DFT results

SrIr2Al3 (space group P6/mmm) was studied in r2SCAN, where its cell volume V equals 109.9 Å³, its number of formula units Z equals 1 and its volume per atom equals 18.31 Å³. Within LDA, NiPS (space group P3m1) is found to have a cell volume V (3 atoms) of 39.80 Å³ and a volume per atom of 13.27 Å³. Within SevenNet-l3i5+D3(BJ) (machine-learned potential), BaYLiSSe2 (space group Cmcm) is found to have a cell volume V of 595.3 Å³, a number of atoms in the cell of 24 and a volume per atom of 24.80 Å³. Within r2SCAN, Ge4Sn (space group C2/m) is found to have a cell volume V (20 atoms) of 502.7 Å³. ScHfP2 (space group P4/nmm) was studied in r²SCAN+rVV10, where its cell volume V (Z = 2) equals 144.7 Å³. ZrHSe (space group P-6m2) was studied in r²SCAN+rVV10, where its cell volume V (3 atoms) equals 42.48 Å³. Within PET-OMat-S (machine-learned potential), TiCrNiAl (space group F-43m) is found to have a cell volume V of 212.2 Å³, a number of formula units Z of 4 and a volume per atom of 13.26 Å³. L10 TiGa was studied in PBEsol, where its cell volume V (Z = 1) equals 30.41 Å³. Within PBEsol+D3(BJ), Cs2Al2N2S (space group C2/m) is found to have a cell volume V (14 atoms) of 271.7 Å³. CsTlIn2Cl4 (space group P2/m) was studied in PBEsol, where its cell volume V equals 268.2 Å³ and its number of formula units Z equals 1. Within r2SCAN, Na2CuInF7 (space group Pnma) is found to have a cell volume V (Z = 4) of 569.4 Å³ and a volume per atom of 12.94 Å³. Within PBEsol, Li2Mn3Te4 (space group Cm) is found to have a cell volume V of 453.7 Å³ and a number of atoms in the cell of 18. MoSSe (space group P3m1) was studied in optB88-vdW, where its cell volume V equals 235.7 Å³, its number of formula units Z equals 4 and its volume per atom equals 19.65 Å³. B4N3P (space group P-6m2) was studied in SevenNet-l3i5+D3(BJ) (machine-learned potential) (remark: doubtful: it relaxed to a cell whose proportions differ from the given one's by over 8%), where its cell volume V equals 74.38 Å³ and its number of formula units Z equals 1. Within LDA, ScAlN2 (space group C2/m) is found to have a cell volume V of 178.3 Å³ and a number of formula units Z of 4. Sn2Ge2S7Se (space group P3m1) was studied in PBE+D3(BJ), where its cell volume V (12 atoms) equals 255.1 Å³ and its volume per atom equals 21.26 Å³. Within r2SCAN, Sc4TeS4 (space group I4/m) is found to have a cell volume V (18 atoms) of 379.6 Å³. HfTiN2 (space group Cm) was studied in SevenNet-0 (machine-learned potential), where its cell volume V equals 257.9 Å³ and its number of formula units Z equals 6. Within PBEsol, Rb2AsGeH (space group P21/m) is found to have a cell volume V of 277.2 Å³ and a number of formula units Z of 2. SnSi3Ge4 (space group Cm) was studied in LDA, where its cell volume V equals 705.7 Å³, its number of formula units Z equals 4 and its volume per atom equals 22.05 Å³. Within r²SCAN+rVV10, ZnIn4SnN6 (space group P21) is found to have a cell volume V of 353.8 Å³ and a number of formula units Z of 2. La2InAl2 (space group P4/mbm) was studied in r2SCAN, where its cell volume V equals 273.2 Å³ and its number of atoms in the cell equals 10. Within r2SCAN, LaH3 (space group P63cm) is found to have a cell volume V of 292.6 Å³ and a number of atoms in the cell of 24. Na2CdGe2S6 (space group Cc) was studied in r²SCAN0, where its cell volume V equals 1066 Å³, its number of atoms in the cell equals 44 and its volume per atom equals 24.23 Å³. In2PAs (space group I-42d) was studied in PBE, where its cell volume V (16 atoms) equals 447.8 Å³ and its volume per atom equals 27.99 Å³. Within r2SCAN, AuAlGeSe4 (space group I-4) is found to have a cell volume V (Z = 2) of 349.5 Å³. Within r²SCAN+rVV10, TiTa2Si6 (space group C222) is found to have a cell volume V of 255.4 Å³ and a number of formula units Z of 2. Within r²SCAN+rVV10, Cs2Sc3O2N2 (space group P21/m) is found to have a cell volume V (Z = 4) of 1074 Å³. K3MnCl6 (space group P21/c) was studied in r²SCAN+U+rVV10, where its cell volume V equals 548.6 Å³ and its number of atoms in the cell equals 20. Within PET-OMat-S (machine-learned potential), AlB2-type zirconium diboride (space group P6/mmm) is found to have a cell volume V (Z = 1) of 30.89 Å³. Within r2SCAN, La2RhAu2 (space group C2/m) is found to have a cell volume V of 498.4 Å³ and a number of atoms in the cell of 20. Within PBEsol, RhCu4 (space group I4/mmm) is found to have a cell volume V of 118.5 Å³ and a number of atoms in the cell of 10.